Calculated properties

| formula | method | remark | pressure (p) [GPa] |
|---|---|---|---|
| C72Si20H8 glass (ρ = 2.715 g/cm³) | r²SCAN+rVV10 | a learned potential made the glass | 5.1 |
| Si86C14 glass (at.%, ρ = 2.503 g/cm³) | r²SCAN+rVV10 | a learned potential made the glass | -0.1 |